Calculated properties

Calculations on monoclinic NaNpWO4(SO4) (#5) with r2SCAN+U yield a Np local moment of 3.48 μ_B. With DFT-r2SCAN, we obtain for orthorhombic Sr3Mo2N6 (#44) a ratio of bulk modulus to shear modulus of 2.14, a longitudinal sound velocity of 4.50 km s⁻¹, a transverse sound velocity of 2.42 km s⁻¹, a Debye sound velocity v_D of 2.70 km s⁻¹, a Debye temperature of 319 K and a lower limit of lattice thermal conductivity of 0.82 W/(m K). Calculations on an orthorhombic Sr3As4 (010)/orthorhombic MoO3 (100) stack with r2SCAN+rVV10 yield an interfacial work of separation of 1.00 J/m^2, a shortest nearest-neighbor distance across the interface of 2.42 Å and an interfacial dipole energy of -3.06 eV. Calculations on Nb4MoIr5 (P4/mmm) with DFT-r2SCAN yield an abs. cross section per particle volume (small sphere in water, 400–700 nm) of 8.2 μm²/μm³ and an abs. cross section per particle volume (small sphere in water, 700–1350 nm) of 5.7 μm²/μm³. Calculations on Ag3SnCl2F6 (C2/m) with DFT-HSE06 yield a magnitude of the largest Ag magnetic moment within atomic spheres of 0.37 μ_B and a magnitude of the largest Cl magnetic moment within atomic spheres of 0.12 μ_B. With r2SCAN+rVV10, we obtain for YBi3O4Cl4 (Pmm2) a minimum Bi–O interatomic distance of 2.26 Å, a minimum Y–O interatomic distance of 2.30 Å, a minimum Y–Cl interatomic distance of 2.90 Å and a minimum Bi–Cl interatomic distance of 3.05 Å. With r2SCAN+rVV10, we obtain for the (111) cubic ScCo3C surface (#221) an E_vac − E_F of 4.3 eV. With DFT-r2SCAN, we obtain for the 99Ru Mössbauer spectrum of tetragonal Y4RuIn3 (#123) a δ(Ru) relative to metallic Ru of -0.15 mm/s, a Mössbauer quadrupole coupling of ruthenium of 0.29 mm/s, a Ru-site V_zz of 3.71 ×10²¹ V/m² and a Ru-site field-gradient asymmetry parameter of 0.00. Calculations on the (11-20) surface of SrInAlGe2 (P3m1) (6.5 Å film) with optB88-vdW yield a mean density of states in a window of roughly ±0.2 eV centred on E_F of 0.290 states/eV per atom. Calculations on orthorhombic Na2S (#62) with r2SCAN shifted to the HSE06 gap yield a photon energy hν at the 1 per micron onset of direct absorption of 3.31 eV, a computed onset–gap separation (E_onset − E_gap) of 0.08 eV, a photon energy hν at the 10 per micron onset of direct absorption of 4.17 eV, an absorption coefficient at 589 nm from direct transitions of 0.00 per μm and an ideal solar cell efficiency for a 0.5 μm thick absorber with direct absorption only of 2.2 %. Calculations on monoclinic AgVP2O7 (#14) with DFT-HSE06 yield a computed electronic band gap of 3.2 eV. Calculations on NaBiCu2F8 (I422) with DFT-r2SCAN yield a net magnetic moment μ of 0.0 μB per atom.